DFT results

Within MS1, TiMoN2 (space group I41/amd) (on the lattice of TiNbN2) is found to have a density of states N(E) averaged over approximately EF ± 0.2 eV of 0.605 states/eV per atom.

TiZr2Pt (space group Ama2) (on the lattice of TiNb2Pt) was studied in r²SCAN+SOC, where its density of states N(E) averaged over approximately EF ± 0.2 eV equals 0.960 states/eV per atom.

Within r2SCAN meta-GGA, Ru2Co3Mo3 (space group Pmm2, No. 25) (remark: doubtful) is found to have a density of states N(E) averaged over approximately EF ± 0.2 eV of 0.936 states/eV per atom.

D022 InPd3 (sheared by +1.2% between the [100] and [001] axes) was studied in r2SCAN meta-GGA, where its density of states N(E) averaged over approximately EF ± 0.2 eV equals 0.383 states/eV per atom, its Fermi velocity averaged over the Fermi surface equals 6.829 10⁵ m/s, its elastic strain energy equals 0.592 meV per atom and its shear component of the stress tensor equals 0.963 GPa.

rocksalt InN (space group Fm-3m, No. 225) (sheared by +2.25% between the [110] and [001] axes) was studied in GGA-PBEsol, where its density of states N(E) averaged over approximately EF ± 0.2 eV equals 0.016 states/eV per atom, its elastic strain energy equals 2.462 meV per atom and its shear component of the stress tensor equals 2.810 GPa.

Within HSE03, Co3Al2Ge2 (space group Immm) is found to have a density of states N(E) averaged over approximately EF ± 0.2 eV of 0.301 states/eV per atom.

Within GGA-PBEsol, ZrS (space group P-62m, No. 189) is found to have a density of states N(E) averaged over approximately EF ± 0.2 eV of 0.330 states/eV per atom, an isotropic shear modulus μ (Hill approximation) of 54.77 GPa, a Young's modulus (Voigt–Reuss–Hill average) of 143.9 GPa, an elastic stiffness constant C11 of 176.6 GPa, an elastic stiffness constant C12 of 108.9 GPa and an elastic stiffness constant C13 of 89.42 GPa.

Ag4Mg2Eu (space group I4/mmm, No. 139) was studied in GGA-PBEsol, where its density of states N(E) averaged over approximately EF ± 0.2 eV equals 0.932 states/eV per atom, its spin polarisation near the Fermi level equals 63.03 % and its maximum atom-resolved spin moment equals 6.540 Bohr magnetons.

Within HSEsol, Al4Zn3Sr (space group P4/mmm, No. 123) is found to have a density of states N(E) averaged over approximately EF ± 0.2 eV of 0.295 states/eV per atom.

Within HSE06 hybrid DFT, Zn5ZrMg4(110) (space group P4/mmm, No. 123) (4.5 Å slab) (remark: doubtful) is found to have a density of states N(E) averaged over approximately EF ± 0.2 eV of 0.420 states/eV per atom.

IrNbTaTi (space group F-43m, No. 216) (-1.5% (001) biaxial strain, out-of-plane dimension fixed) was studied in r²SCAN+SOC, where its density of states N(E) averaged over approximately EF ± 0.2 eV equals 0.692 states/eV per atom, its Fermi velocity averaged over the Fermi surface equals 3.752 10⁵ m/s, its elastic strain energy equals 11.82 meV per atom and its average in-plane normal stress (+ tensile, − compressive) equals -8.179 GPa.

MoTiHf2N2(010) (space group Amm2, No. 38) (14.9 Å slab) was studied in HSE06 hybrid DFT, where its density of states N(E) averaged over approximately EF ± 0.2 eV equals 0.391 states/eV per atom.